{"compound": "HPTbTi", "space_group": "P4/nmm", "method": "r2SCAN meta-GGA", "unit cell volume [Å³]": 120.5, "number of atoms in the cell": 8}
{"compound": "Cr6AlSi2B6", "space_group": "Cmmm", "method": "DFT (PBEsol)", "unit cell volume [Å³]": 265.8, "number of formula units Z": 2, "volume per atom [Å³]": 8.860}
{"compound": "Cs2HgSe", "space_group": "Fm-3m", "method": "WC", "unit cell volume (Z = 4) [Å³]": 603.5}
{"compound": "Pd4Sr3Y", "space_group": "Cm", "method": "PET-MAD-S 1.6 (machine-learned potential)", "conventional cell volume [Å³]": 411.4, "number of formula units Z": 2}
{"compound": "AlAsIn3P3", "space_group": "Cm", "method": "r2SCAN meta-GGA", "unit cell volume [Å³]": 398.6, "number of formula units Z": 2}
{"compound": "BrHOSr", "space_group": "C2/m", "method": "DFT (PBEsol)", "cell volume (Z = 4) [Å³]": 322.8, "volume per atom [Å³]": 20.18}
{"compound": "Ge2N2O", "space_group": "Cmc21", "method": "DFT (PBEsol)", "cell volume (Z = 4) [Å³]": 274.8, "volume per atom [Å³]": 13.74}
{"compound": "Br3ClK4", "space_group": "Imm2", "method": "PET-OMAD-S+D3(BJ) (machine-learned potential)", "volume of the unit cell [Å³]": 634.5, "number of atoms in the cell": 16}
{"compound": "HKTeZn", "space_group": "P21/m", "method": "r2SCAN+rVV10", "unit cell volume [Å³]": 435.0, "number of atoms in the cell": 16}
{"compound": "MgSc2Y3", "space_group": "P4/mmm", "method": "r2SCAN meta-GGA", "unit cell volume (6 atoms) [Å³]": 172.4}
{"compound": "IrLa4Ni3", "space_group": "P-3m1", "method": "r2SCAN meta-GGA", "unit cell volume [Å³]": 426.4, "number of atoms in the cell": 16}
{"compound": "merenskyite (PdTe2)", "method": "BLYP", "volume of the unit cell [Å³]": 85.05, "number of atoms in the cell": 3, "volume per atom [Å³]": 28.35}
{"compound": "Pt3S2Se4", "space_group": "P3m1", "method": "rev-vdW-DF2", "cell volume (9 atoms) [Å³]": 181.6}
{"compound": "α-F2HK", "space_group": "I4/mcm", "method": "PET-OMAD-S (machine-learned potential)", "cell volume V (16 atoms) [Å³]": 213.8, "volume per atom [Å³]": 13.36}
{"compound": "Mg3MnN4Sc", "space_group": "P21/c", "method": "r2SCAN meta-GGA", "unit cell volume (36 atoms) [Å³]": 430.2, "volume per atom [Å³]": 11.95}
{"compound": "C14 Laves phase CaLi2", "space_group": "P63/mmc", "method": "DFT (PBEsol)", "cell volume V (12 atoms) [Å³]": 325.7}
{"compound": "A15 Zr3Au", "space_group": "Pm-3n", "method": "r2SCAN+SOC", "unit cell volume [Å³]": 166.6, "number of formula units Z": 2}
{"compound": "LaNaO6Ti2", "space_group": "I-42m", "method": "DFT (PBE)", "volume of the unit cell (Z = 2) [Å³]": 235.7}
{"compound": "Ca3N4SeSr5", "space_group": "Cm", "method": "DFT (PBEsol)", "unit cell volume [Å³]": 646.1, "number of atoms in the cell": 26, "volume per atom [Å³]": 24.85}
{"compound": "C40 TaSi2", "space_group": "P6422", "method": "DFT (PBE)", "unit cell volume (9 atoms) [Å³]": 131.9}
{"compound": "FeTaZn", "space_group": "R-3m", "method": "r2SCAN meta-GGA", "cell volume (hexagonal axes, Z = 18) [Å³]": 750.1}
{"compound": "AlKP2S6", "space_group": "Fdd2", "method": "r2SCAN meta-GGA", "unit-cell volume (80 atoms) [Å³]": 2091}
{"compound": "Hf2ZnB2", "space_group": "P-6m2", "method": "r2SCAN meta-GGA", "cell volume V (5 atoms) [Å³]": 68.90, "volume per atom [Å³]": 13.78}
{"compound": "AsMg3N", "space_group": "I4/mcm", "method": "r2SCAN meta-GGA", "cell volume (20 atoms) [Å³]": 296.4}